First-principles data

| Formula | Symmetry | Functional | r2SCAN-calculated average linear thermal expansivity at T = 300 K [ppm/°C] | Mean α_L (r²SCAN, 300–1000 K) [ppm/°C] | Average Grüneisen parameter at 300 K (r2SCAN) | Isochoric temperature derivative of pressure at 300 K from r2SCAN [MPa/K] |
|---|---|---|---|---|---|---|
| Ga2TeS2 | I41md | r²SCAN, quasi-harmonic to first order | 9.3 | 10.0 | 0.58 | 0.83 |
| zinc-blende BeSe | F-43m | r²SCAN, quasi-harmonic to first order | 7.7 | 9.6 | 0.94 | 1.79 |
| Ca3ZnAl6O13 | R3m | r²SCAN, quasi-harmonic to first order | 2.2 | 3.7 | 0.33 | 0.67 |